We ran r2SCAN on SrErAl3SiO3N4 (P63mc, #186) and found that its volume of the conventional unit cell (26 atoms) is 317.7 Å³. When gallium aluminum phosphide (Ga5AlP6) (Pm, #6) is calculated with GFN1-xTB (tight binding), the volume of the conventional unit cell is 267.8 Å³ and the number of atoms in the cell is 12. We ran vdW-DF2 on HfZrGeSiO8 (Pm, #6) and found that its volume of the conventional unit cell is 137.9 Å³ and its number of formula units Z is 1. We ran GFN1-xTB (tight binding) on silver carbide (AgC12) (P6/mmm, #191) and found that its volume of the conventional unit cell (Z = 1) is 145.5 Å³. We ran rev-vdW-DF2 on CdI2-type SiS2 and found that its volume of the conventional unit cell (3 atoms) is 54.92 Å³ and its volume per atom is 18.31 Å³. We ran r2SCAN+rVV10 on C8H5Br3FNO (P-1) and found that its volume of the conventional unit cell is 500.5 Å³, its number of formula units Z is 2 and its volume per atom is 13.17 Å³. When nickel manganese fluoride (NiMnF4) (I4/mcm, #140) is calculated with r2SCAN+U, the volume of the conventional unit cell (24 atoms) is 269.8 Å³. We ran r2SCAN+rVV10 on In3Se4 (R-3m) and found that its volume of the conventional unit cell (hexagonal axes) is 530.2 Å³, its number of atoms in the cell is 21 and its volume per atom is 25.25 Å³. We ran HSE06 on the Ca-Cd-Sn compound CaCdSn (P63mc, #186) and found that its volume of the conventional unit cell is 160.0 Å³, its number of formula units Z is 2 and its volume per atom is 26.67 Å³. When HfZr2Ni2Pt2As4 (Pm, #6) is calculated with r2SCAN, the volume of the conventional unit cell is 188.8 Å³ and the number of formula units Z is 1. When beryllium hydride (BeH2) (P3121, #152) is calculated with PBE, the volume of the conventional unit cell is 70.41 Å³ and the number of atoms in the cell is 9. We ran r2SCAN on the Ti-Mo-Co compound TiMo3Co8 (P-4m2, #115) (remark: doubtful) and found that its volume of the conventional unit cell (Z = 1) is 149.7 Å³ and its volume per atom is 12.47 Å³. When naphthalene (C10H8) is calculated with HSE06+D3(BJ), the volume of the conventional unit cell is 331.2 Å³ and the number of formula units Z is 2. When the Cs-Au compound CsAu4 (P-6m2, #187) is calculated with r2SCAN+rVV10, the volume of the conventional unit cell (5 atoms) is 165.2 Å³ and the volume per atom is 33.05 Å³. When IrWO4 (I41md) is calculated with TM (remark: doubtful), the volume of the conventional unit cell (24 atoms) is 269.6 Å³. When Ta7C6Bi2 (P-3m1) is calculated with r2SCAN, the volume of the conventional unit cell (15 atoms) is 213.6 Å³. When zirconium scandium gallium phosphide (Zr6ScGa2P3) (C2/m, #12) is calculated with HSE06, the volume of the conventional unit cell is 486.5 Å³ and the number of atoms in the cell is 24. When the Ti-Rh-In compound TiRh3In2 (Cmmm, #65) is calculated with MACE-MPA-0 (machine-learned potential), the volume of the conventional unit cell (24 atoms) is 395.7 Å³. When zirconium vanadium nitride (ZrV2N2) (R-3m, #166) is calculated with PBE, the volume of the conventional unit cell (hexagonal axes) is 169.7 Å³ and the number of formula units Z is 3. We ran r2SCAN on palladium manganese nickel sulfide (Pd6MnNiS8) (P2/m, #10) and found that its volume of the conventional unit cell is 275.3 Å³ and its number of formula units Z is 1. We ran HSE06 on magnesium cadmium zinc selenide (MgCdZn2Se4) (I-4, #82) and found that its volume of the conventional unit cell is 405.1 Å³ and its number of formula units Z is 2. We ran r2SCAN on V3Cu5 (Amm2) (remark: doubtful) and found that its volume of the conventional unit cell is 200.5 Å³, its number of atoms in the cell is 16 and its volume per atom is 12.53 Å³. When the Y-Rh-Al compound Y2Rh3Al9 (Cmcm, #63) is calculated with r2SCAN, the volume of the conventional unit cell is 926.8 Å³ and the number of formula units Z is 4. When the Sr-Pt-Cu compound SrPt2Cu3 (P6/mmm, #191) is calculated with r2SCAN, the volume of the conventional unit cell is 101.5 Å³ and the number of atoms in the cell is 6.